Simulation summary

triclinic SbAs7O20 [P1] / r2SCAN meta-GGA / unit cell volume 332.1 Å³ / number of formula units Z 1
cubic La6C2BiSb [Fm-3m] / MACE-MPA-0 (machine-learned potential) / unit cell volume (Z = 4) 1092 Å³
Hf2CrN [R-3m] / HSE03 / unit cell volume (hexagonal axes, Z = 3) 196.8 Å³ / volume per atom 16.40 Å³
trigonal Y8BiSc18N27 [P-3m1] / r2SCANh / unit cell volume 673.4 Å³ / number of atoms in the cell 54